Computed values

Zn3GaN3 [P21/c] was studied in PET-MAD, harmonic, at constant volume, on a structure that the potential relaxed and DFT didn't, where its lattice specific heat Cv at 298 K (harmonic phonons, ML potential) equals 139.3 J/(mol K). Within r²SCAN, the platinum gold antimonide Pt12AuSb3 [P4/mmm, tetragonal] is found to have an energy above the convex hull of 70 meV/atom, an E_coh of 5.08 eV/atom, a density of states at the Fermi level of 0.40 per eV per atom, a Sommerfeld parameter γ from the bare DOS at EF of 15.0 mJ/(mol K²), a density of 18.28 g/cm³ and a SOC-corrected formation energy of -0.093 eV/atom. Within r²SCAN, CdAlAsTe [R3m, rhombohedral] is found to have an absolute entropy at 298.15 K of 147.48 J/(mol K). Within PBEsol+DMFT, MnMo7 intermetallic [P4/mmm, tetragonal] (+0.8% (100) biaxial strain) is found to have a Sommerfeld constant of 29.776 mJ/(mol K²). Within r²SCAN, NbRhIrIn [I-4m2] is found to have an energy above the convex hull of 66 meV/atom, an E_coh of 5.84 eV/atom, a density of states at the Fermi level of 0.35 per eV per atom, a Sommerfeld parameter γ from the bare DOS at EF of 3.28 mJ/(mol K²), a density of 12.93 g/cm³ and a SOC-corrected formation energy of -0.489 eV/atom. Within r²SCAN, harmonic, SrZn5 intermetallic [Pnma, orthorhombic] is found to have a band-edge frequency ratio f_upper/f_lower of the first phononic bandgap calculated with r2SCAN (1 if no gap exists) of 1, a r2SCAN ZPE of 24.0 meV/atom and a vib. entropy (298 K, r2SCAN) of 235.8 J/(mol K). Within r²SCAN, the lanthanum rhodium antimonide La8RhSb2 [C2/m, monoclinic] is found to have an energy above the convex hull of 81 meV/atom, an E_coh of 4.50 eV/atom, a density of states at the Fermi level of 0.75 per eV per atom, a Sommerfeld parameter γ from the bare DOS at EF of 19.5 mJ/(mol K²), a density of 6.43 g/cm³ and a SOC-corrected formation energy of -0.683 eV/atom. Within PBEsol+DMFT, the magnesium vanadium selenide MgV2Se4 [C2/m, monoclinic] is found to have a Sommerfeld constant of 30.996 mJ/(mol K²). Within r²SCAN, CaInGa intermetallic [C2/m, monoclinic] is found to have an energy above the convex hull of 58 meV/atom, an E_coh of 2.98 eV/atom, a density of states at the Fermi level of 0.37 per eV per atom, a Sommerfeld parameter γ from the bare DOS at EF of 2.61 mJ/(mol K²) and a density of 5.16 g/cm³. Ag2MgTeSe4 [Imma] was studied in r²SCAN, where its energy above the convex hull equals 45 meV/atom, its E_coh equals 2.86 eV/atom, its density of states at the Fermi level equals 0.15 per eV per atom, its Sommerfeld parameter γ from the bare DOS at EF equals 2.72 mJ/(mol K²), its density equals 6.33 g/cm³ and its SOC-corrected formation energy equals -0.380 eV/atom. Within r²SCAN, a-Zr77P23 (remark: a learned potential made the glass) is found to have a vibrational entropy at 300 K of 4.05 k_B per atom and a ZPE of 32.3 meV/atom. the hafnium germanide Hf5Ge3 [P63/mcm, hexagonal] was studied in r²SCAN, where its S_vib(50 K) equals 29.6 J/(mol K), its S_vib(100 K) equals 101.6 J/(mol K), its S_vib(200 K) equals 213.6 J/(mol K), its S_vib(298 K) equals 288.0 J/(mol K), its S_vib(600 K) equals 424.0 J/(mol K) and its S_vib(1000 K) equals 524.8 J/(mol K).